Calculated properties

| Crystal | Space group | Case | Functional | Remark | Result |
|---|---|---|---|---|---|
| In4Ga3N6As | R3m | - | DFT-PBEsol | - | calculated band gap 0.00 eV |
| Na-doped CuI (10^17 cm⁻³) grown at 350 °C with an anion share of 0.74 | - | - | VASP (PBEsol with hybrid band edges) | - | log10 of the holes per cm³ 19.13; acceptor level 0.150 eV; log10 of the solubility per cm³ 17.27; supersaturation -0.0339 eV |
| GaBP2 | P-4m2 | - | DFT-PBEsol | - | shear modulus (Hill average) 83.86 GPa; Young's modulus (Hill average) 203.5 GPa; elastic constant C11 235.8 GPa; elastic constant C12 35.46 GPa; elastic constant C13 73.65 GPa |
| Ge2Sb2Te5 | Cm | - | r2SCAN+D4 with independent particles and r2SCAN+D4's gap, where absorption reaches 1 per μm | - | photon energy at which absorption reaches 1 per μm 0.75 eV |
| NaSc4Se5 | R3m | wavelength: 633, thickness: 200 | DFT-PBEsol | - | yellowness b* -12; chroma C* 14; share of sunlight that a flat surface absorbs 58 %; transmittance of daylight through a film 200 nm thick 4 %; width of the hyperbolic range of photon energy 0.06 eV; contrast of the reflectance between polarisations at 633 nm 0 points |
| TiSi3C4 | P-4m2 | - | DFT-PBEsol | doubtful | mean electronic relative permittivity 9.869; long-wavelength refractive index (mean over directions) 3.142 |
| Bi2FeCrO6 | R3 | - | r2SCAN+rVV10 | - | density 8.59 g/cm³; energy above competing phases 13 meV/atom; cohesive energy 4.80 eV/atom |
| CrGeP2 | I-42d | - | DFT-PBE | - | density 3.83 g/cm³; energy above competing phases 353 meV/atom; cohesive energy 3.69 eV/atom; states at Fermi level 0.26 per eV per atom |